## HgMoO₄ (mercuric molybdate) in P2/c, no. 13
WC results
volume of the unit cell (Z = 2): 153.4 Å³

## In4Sb3Se in I-42m
r2SCAN+rVV10 results
volume of the unit cell: 551.4 Å³
number of formula units Z: 2

## CuBe in Pm-3m
DFT-PBE results
volume of the unit cell (2 atoms): 19.56 Å³

## tetragonal lanthanum orthovanadate in I4₁/amd, no. 141
DFT-PBEsol results
volume of the unit cell (Z = 4): 359.1 Å³

## CdB2O4 in Cccm
MACE-MPA-0 (machine-learned potential) results
volume of the unit cell (Z = 4): 273.8 Å³

## orthorhombic dibarium silicate
DFT-r2SCAN results
volume of the unit cell: 447.4 Å³
number of atoms in the cell: 28
volume per atom: 15.98 Å³

## CMo₃N₃Ru in Pm, no. 6
optPBE-vdW results
volume of the unit cell (Z = 1): 83.57 Å³

## Cu₂KPS₄ in P3₂21, no. 154
DFT-HSE06 results
volume of the unit cell (24 atoms): 487.9 Å³